1. Zr3PdPt2In3 (P-62m, no. 189): r2SCAN total DOS at the Fermi energy calculated with SOC 0.28 per eV per atom
2. NbFe2Pt3 (P4/mmm, no. 123): r2SCAN total DOS at the Fermi energy calculated with SOC 0.47 per eV per atom, E_coh (SOC) 5.62 eV per atom
3. FeIr6Ga5 (Immm, no. 71): r2SCAN total DOS at the Fermi energy calculated with SOC 0.31 per eV per atom
4. Zr2Pd9Bi (P4/mmm, no. 123): r2SCAN total DOS at the Fermi energy calculated with SOC 0.26 per eV per atom